Computed values

## Y2NiRu in Fm-3m
r2SCAN meta-GGA results
net magnetization: 0.056 T
degree of spin polarisation at the Fermi energy: -5 %

## Ca2La2CuTi3O12 in P4/mmm
r2SCAN meta-GGA results
formation energy: -3.21 eV atom⁻¹

## Mg6Rh5Au in Cmmm
r2SCAN meta-GGA results
formation energy: -0.52 eV atom⁻¹

## BiInS in C2/m
r2SCAN meta-GGA results
energy of the lowest opposite-spin conduction state above the conduction band minimum: 0.00 eV
splitting between the lowest and next conduction bands at the conduction band minimum: 0.98 eV
minimum energy spacing between the highest and second-highest valence bands near the band edge: 0.06 eV
effective hole mass m_h* along the direction of smallest mass: 0.13 mₑ
highest hole effective mass in any crystal direction: 7.43 mₑ
magnitude of the exchange splitting of the valence band edge: 0.00 eV